{"formula": "trigonal NaPbMoF6", "sg": "#163", "xc": "r2SCAN+U shifted to the HSE06 gap", "n⊥c (λ = 589 nm)": 1.66, "c-axis refractive index at 589 nm": 1.65}
{"formula": "monoclinic C8H10Cu2F4N4O2", "sg": "#14", "xc": "r2SCAN+rVV10 shifted to the HSE06 gap", "real part of the refractive index for E ∥ b at 589 nm": 1.58, "refractive index for 589 nm light polarised at an angle of 10° to the a-axis": 1.80, "RI at 589 nm (37° from the c axis)": 1.87}
{"formula": "C18H12N2O4Zn", "sg": "P-1", "xc": "r2SCAN+rVV10 shifted to the HSE06 gap", "refractive index for 589 nm light polarised at an angle of 15° to the a-axis": 1.64, "RI at 589 nm (51° from the c axis)": 1.79, "n(589 nm) at 47° from the b axis": 1.89}
{"formula": "tetragonal Na5CoO2Te", "sg": "#123", "xc": "r2SCAN shifted to the HSE06 gap", "n⊥c (λ = 589 nm)": 2.06, "c-axis refractive index at 589 nm": 1.92}
{"formula": "triclinic LiSmW2O8", "sg": "#2", "xc": "r2SCAN shifted to the HSE06 gap", "refractive index for 589 nm light polarised at an angle of 43° to the a-axis": 2.06, "RI at 589 nm (27° from the c axis)": 2.10, "n(589 nm) at 47° from the b axis": 2.15}
{"formula": "monoclinic LiPb2YTe4", "sg": "#10", "xc": "r2SCAN+rVV10 shifted to the HSE06 gap", "RI at 589 nm (51° from the c axis)": 4.13, "real part of the refractive index for E ∥ b at 589 nm": 4.15, "refractive index for 589 nm light polarised at an angle of 32° to the a-axis": 4.25}
{"formula": "RbYVCl6", "sg": "P-31c", "xc": "r2SCAN+U+rVV10 shifted to the HSE06 gap", "n⊥c (λ = 589 nm)": 1.70, "c-axis refractive index at 589 nm": 1.67}
{"formula": "olivine-type Mn2SnSe4", "xc": "r2SCAN+rVV10 shifted to the HSE06 gap", "n (E ∥ a, λ = 589 nm)": 3.12, "real part of the refractive index for E ∥ b at 589 nm": 3.09, "c-axis refractive index at 589 nm": 3.42}